{"formula": "Ti2CN", "sg": "Imm2", "xc": "DFT-PBE", "unit cell volume (8 atoms) [Å³]": 82.67, "volume per atom [Å³]": 10.33}
{"formula": "La-In-Bi compound LaIn2Bi", "sg": "No. 123", "xc": "DFT-PBEsol", "unit cell volume [Å³]": 109.9, "number of atoms in the cell": 4, "volume per atom [Å³]": 27.48}
{"formula": "copper niobium oxide (CuNbO3)", "sg": "No. 12", "xc": "r2SCAN+U+rVV10", "unit cell volume [Å³]": 538.0, "number of atoms in the cell": 40}
{"formula": "Cs2MgCdAsP", "sg": "I212121", "xc": "DFT-PBEsol", "unit cell volume [Å³]": 703.9, "number of atoms in the cell": 24}
{"formula": "yttrium molybdenum oxide (YMo3O6)", "sg": "No. 2", "xc": "DFT-r2SCAN", "unit cell volume (Z = 2) [Å³]": 243.0}
{"formula": "zirconium tantalum nitride (ZrTaN2)", "sg": "No. 187", "xc": "DFT-PBE", "unit cell volume [Å³]": 45.39, "number of atoms in the cell": 4}
{"formula": "Na2HgSnSSe3", "sg": "Cm", "xc": "DFT-PBEsol", "unit cell volume (16 atoms) [Å³]": 426.9, "volume per atom [Å³]": 26.68}
{"formula": "SnSF2", "sg": "No. 82", "xc": "r2SCAN+rVV10", "unit cell volume [Å³]": 567.7, "number of formula units Z": 8, "volume per atom [Å³]": 17.74}
{"formula": "argutite (germanium oxide)", "xc": "rigid-ion Morse (force field)", "unit cell volume [Å³]": 56.42, "number of atoms in the cell": 6}
{"formula": "Pd-Cu compound PdCu4", "sg": "No. 84", "xc": "MACE-MPA-0 (machine-learned potential)", "unit cell volume (Z = 4) [Å³]": 255.7}
{"formula": "Rb2HgCl2F2", "sg": "I4/mmm", "xc": "optB86b-vdW", "unit cell volume [Å³]": 348.0, "number of formula units Z": 2}
{"formula": "barium palladium oxide (Ba2PdO3)", "sg": "No. 71", "xc": "vdW-DF-cx", "unit cell volume (12 atoms) [Å³]": 207.8}
{"formula": "ordered In0.4Al0.6As", "sg": "No. 160", "xc": "DFT-PBEsol", "unit cell volume (hexagonal axes) [Å³]": 748.8, "number of atoms in the cell": 30}
{"formula": "TaNi", "sg": "Cmcm", "xc": "DFT-r2SCAN", "unit cell volume (8 atoms) [Å³]": 114.2}
{"formula": "barium zirconium tantalum oxide (Ba2ZrTaO6)", "sg": "No. 123", "xc": "DFT-PBE", "unit cell volume [Å³]": 145.5, "number of atoms in the cell": 10, "volume per atom [Å³]": 14.55}
{"formula": "potassium palladium sulfide (K2PdS2)", "sg": "No. 36", "xc": "r2SCAN+rVV10", "unit cell volume [Å³]": 487.7, "number of atoms in the cell": 20}